Task: estimate the r2SCAN+rVV10 result for Y6GaTe3Se2 (C2/m).
Answer: unit cell volume 642.2 Å³ and number of atoms in the cell 24

Q: What does r2SCAN+U+rVV10 give for Ti3TeI4Br3 (P3m1)?
A: The volume of the conventional unit cell is 355.2 Å³, the number of formula units Z is 1 and the volume per atom is 32.29 Å³.

Q: What does DFT-PBE give for hexagonal WC?
A: The volume of the conventional unit cell is 21.10 Å³ and the number of formula units Z is 1.

Q: What does DFT-PBEsol give for Ti3Cu (Pm-3m)?
A: The unit cell volume (Z = 1) is 60.06 Å³.

Q: What does DFT-r2SCAN give for NaSi3As (R3m)?
A: The unit cell volume (hexagonal axes) is 325.9 Å³ and the number of formula units Z is 3.

Q: What does PET-MAD-S 1.6 (machine-learned potential) give for Hf4InAlN2 (Amm2)?
A: The cell volume is 260.3 Å³, the number of atoms in the cell is 16 and the volume per atom is 16.27 Å³.

Task: estimate the SevenNet-l3i5 (machine-learned potential) result for Mg2OsGa3 (R-3m).
Answer: cell volume (hexagonal axes) 302.4 Å³ and number of atoms in the cell 18

Task: estimate the r2SCAN+U result for RbFe2SbO5 (P2/c).
Answer: conventional cell volume 278.5 Å³ and number of formula units Z 2

Task: estimate the B3LYP result for NaAsS2 (P2_1/c) (remark: it relaxed far from the starting structure).
Answer: conventional cell volume (Z = 4) 413.9 Å³ and volume per atom 25.87 Å³

Q: What does r2SCAN+U give for FeAlRh2O6 (Cm)?
A: The cell volume V (20 atoms) is 218.2 Å³.

Q: What does DFT-r2SCAN give for NiAuSb2 (P-3m1)?
A: The conventional cell volume is 81.44 Å³ and the number of formula units Z is 1.

Task: estimate the DFT-r2SCAN result for Sr3InGa (Cmcm).
Answer: conventional cell volume 727.8 Å³ and number of formula units Z 4

Q: What does DFT-PBEsol give for NaPb (P4/mmm)?
A: The conventional cell volume (2 atoms) is 55.32 Å³.

Q: What does DFT (LDA) give for NbNi (Pmma)?
A: The cell volume V (4 atoms) is 53.87 Å³.

Task: estimate the MACE-MPA-0 (machine-learned potential) result for Sc2AlGaO6 (R3).
Answer: unit-cell volume (hexagonal axes) 315.2 Å³, number of formula units Z 3 and volume per atom 10.51 Å³

Q: What does PET-OMat-S (machine-learned potential) give for ZrNb2N3 (Immm)?
A: The conventional cell volume is 137.2 Å³ and the number of atoms in the cell is 12.